DFT results

r2SCAN run on Cs2Cd(SeO3)2 (space group R-3m) finished: unit-cell volume (hexagonal axes) = 619.1 Å³, number of atoms in the cell = 33
PBE+D4 run on hcp Zn finished: unit-cell volume (2 atoms) = 29.26 Å³, volume per atom = 14.63 Å³
HSE06 run on alpha-ThSi2-type LaSi2 finished: cell volume (12 atoms) = 259.8 Å³
MEAM (force field) run on CoNiAl2 (space group No. 123) (remark: doubtful: it relaxed to a cell whose proportions differ from the given one's by over 8%) finished: volume of the unit cell (4 atoms) = 47.36 Å³
r2SCAN run on Zr2VN3 (space group No. 164) (remark: doubtful) finished: unit-cell volume = 65.56 Å³, number of formula units Z = 1
PBEsol run on Ba2CdS3 (space group No. 62) finished: cell volume V (Z = 4) = 654.5 Å³
r2SCAN+rVV10 run on BaZrCl6 (space group No. 148) finished: unit-cell volume (hexagonal axes) = 711.6 Å³, number of formula units Z = 3
r2SCAN run on Mn3GeC (space group No. 140) finished: volume of the unit cell = 232.6 Å³, number of atoms in the cell = 20
MACE-MPA-0+D3(BJ) (machine-learned potential) run on Zr4CAs4 (space group No. 139) finished: volume of the conventional unit cell (Z = 2) = 458.0 Å³
rigid-ion Morse (force field) run on orthorhombic SrSnO3 (space group No. 62) finished: cell volume V = 267.2 Å³, number of formula units Z = 4, volume per atom = 13.36 Å³
HSEsol run on ZrGeO4 (space group No. 88) finished: unit cell volume (Z = 4) = 244.1 Å³
r2SCAN run on LaLuAl2O6 (space group P4/mmm) finished: cell volume V = 103.1 Å³, number of atoms in the cell = 10, volume per atom = 10.31 Å³
r2SCAN run on MgPbPAs (space group I212121) finished: unit cell volume (Z = 4) = 444.6 Å³
PBEsol run on ZrRhAl (space group No. 189) finished: volume of the conventional unit cell (Z = 3) = 151.6 Å³, volume per atom = 16.84 Å³
r2SCAN+U run on Ba4MgO5 (space group No. 87) finished: cell volume (Z = 2) = 375.6 Å³
r2SCAN run on Hf3Ir5B2 (space group P4/mbm) finished: volume of the conventional unit cell (20 atoms) = 288.0 Å³
SOGGA run on Ir5CoNi2 (space group No. 139) finished: unit cell volume (Z = 2) = 204.3 Å³
r2SCAN run on Sr3Pt3Si (space group No. 12) finished: conventional cell volume (28 atoms) = 702.2 Å³
LDA run on Sn2TeSe2S4 (space group No. 5) finished: unit cell volume = 419.6 Å³, number of formula units Z = 2
r2SCAN+rVV10 run on Na2SrBi2O5 (space group C2) finished: unit cell volume (20 atoms) = 313.6 Å³
PET-OMat-S (machine-learned potential) run on WRh3Al2 (space group No. 123) finished: unit cell volume = 83.59 Å³, number of atoms in the cell = 6, volume per atom = 13.93 Å³
r2SCAN+SOC run on WMoAgAl9 (space group No. 149) finished: unit-cell volume = 184.2 Å³, number of formula units Z = 1
SevenNet-0 (machine-learned potential) run on wurtzite SiGe (space group P63mc) finished: unit cell volume = 88.27 Å³, number of formula units Z = 2
HSE06 run on ZrAu2Al (space group No. 225) finished: unit cell volume (16 atoms) = 287.9 Å³
r2SCAN run on NbGaSi (space group No. 63) finished: unit cell volume = 184.8 Å³, number of atoms in the cell = 12
r2SCAN+rVV10 run on BaSr2Mn2O8 (space group No. 160) finished: volume of the conventional unit cell (hexagonal axes, Z = 3) = 554.3 Å³, volume per atom = 14.21 Å³
r2SCAN run on Ti2Pt2InBi (space group No. 122) finished: cell volume = 491.9 Å³, number of formula units Z = 4
PET-OMat-S+D3(BJ) (machine-learned potential) run on cinnabar-type HgSe finished: cell volume V (6 atoms) = 155.4 Å³
HISS run on B19 TiPd (space group No. 51) finished: unit cell volume = 61.25 Å³, number of atoms in the cell = 4, volume per atom = 15.31 Å³
HSE06 run on Nb2AuC (space group No. 63) finished: unit cell volume (16 atoms) = 236.9 Å³
r2SCAN run on Ta2Ni3Si (space group P63/mmc) finished: unit-cell volume = 154.0 Å³, number of formula units Z = 2
optB88-vdW run on TiZn (space group No. 123) finished: unit cell volume (2 atoms) = 30.76 Å³